Computed values

AlCuTi4 (P4/mmm), -0.75% biaxial strain in the (110) plane by DFT (PBEsol) => volume per atom 15.4 Å³/atom